{"compound": "kiddcreekite Cu₆SnWS₈", "method": "r2SCAN", "remark": "signs depend on the cell's orientation", "nonlinear optical coefficient d14 [pm/V]": 13.4}
{"compound": "Sr₃Tl", "space_group": "P4/mmm, #123", "method": "r2SCAN", "atomic volume [Å^3/atom]": 45}
{"compound": "NaCu₆Se₄", "space_group": "R3̄m, #166", "method": "r2SCAN", "ΔH_f [eV atom⁻¹]": -0.3}
{"compound": "(C₆H₈N₄)Cl₂", "space_group": "C2/m, #12", "method": "r2SCAN+rVV10 shifted to the HSE06 gap", "589 nm refractive index for polarization 50° off the c-axis": 1.54, "refractive index for 589 nm light polarised at an angle of 40° to the a-axis": 1.85, "refractive index n_b at 589 nm": 2.16}
{"compound": "glassy Si₀.₅Li₀.₂₃Al₀.₁₅Sr₀.₁₂O₁.₄₆", "method": "r2SCAN+rVV10", "remark": "a learned potential made the glass; this method failed its lab check; its conductivities tend to be low", "Allen–Feldman (AF) thermal conductivity at room temperature [W m-1 K-1]": 0.882, "thermal diffusivity at room temperature [mm²/s]": 0.433}
{"compound": "LiAgFeNbO5", "space_group": "C2", "method": "r2SCAN", "bulk modulus B_0 [GPa]": 112}
{"compound": "SrCo₂Al₉", "space_group": "P6/mmm, #191", "system": "(112̄0) facet, spin-paired calculation", "method": "r2SCAN", "surface energy γ [J/m²]": 1.5}
{"compound": "Cs₂BiInCl₆", "space_group": "P2₁/c, #14", "method": "r2SCAN+rVV10", "energy above the hull (EAH) [meV per atom]": 96, "cohesive energy E_c [eV atom⁻¹]": 3.15, "ρ_calc [g/cm^3]": 3.84, "formation energy per atom including spin-orbit coupling [eV atom⁻¹]": -1.642}